Ta3NbV (C2/m), (010) surface, 6.8 Å film; DFT-r2SCAN; surface energy γ 2.5 J/m^2
Sc2B2Se (R-3m), (01-15) surface; DFT-r2SCAN; surface energy γ 1.0 J/m^2
tetragonal Cd4GaHg2Li(001) (I4/mcm); DFT-r2SCAN; surface energy γ 0.4 J/m^2
tetragonal Ir4Rh5(110) (I4/mmm), 11.4 Å film; PET-OMat-S (machine-learned potential); surface energy γ 2.8 J/m^2
rutile O2V(101), outermost layer O, subsurface V; DFT-r2SCAN; surface energy γ 1.0 J/m^2
defect zinc-blende P4Si3(211); DFT-r2SCAN (remark: may be polar); surface energy γ 1.0 J/m^2
orthorhombic Ga2Lu(001) (Imma), outermost layer 2 Ga, subsurface Lu; DFT-r2SCAN; surface energy γ 1.3 J/m^2
trigonal ordered Hf0.5Ti1.5BiP(11-20) (P3m1), 7.3 Å film; BEEF-vdW (remark: doubtful: it includes the strain energy of another functional's geometry); surface energy γ 1.4 J/m^2
β-tin Ge(101); DFT-r2SCAN; surface energy γ 0.5 J/m^2; vs measured: Ge (Fd-3m): surface energy 1.06 J/m² ({111} implied)
tetragonal AuPd2Zr(100) (I4/mmm), 8.1 Å film; DFT-PBEsol; surface energy γ 2.1 J/m^2
CdIn2SiAs4 (I-42m), (102) surface; r²SCAN+rVV10; surface energy γ 0.7 J/m^2
wurtzite HgSe (P63mc), (10-10) surface; r²SCAN+rVV10; surface energy γ 0.3 J/m^2
triclinic O3P2(013) (P-1); r²SCAN+rVV10; surface energy γ 0.8 J/m^2
cubic I4Sb(221) (P-43m); r²SCAN+rVV10 (remark: perhaps lowered by a distortion); surface energy γ 0.1 J/m^2
rhombohedral Ag3Al4(0001) (R-3m), 15.2 Å film; DFT-r2SCAN; surface energy γ 1.0 J/m^2
tetragonal SnTeZr(001) (P4/nmm), outermost layer Te, subsurface Zr; DFT-r2SCAN; surface energy γ 0.4 J/m^2